Within r²SCAN+D3(BJ), Pt<sub>2</sub>TiTa<sub>2</sub>Se<sub>10</sub> (Cm, #8) is found to have an average spacing between adjacent layers of 5.926 angstrom.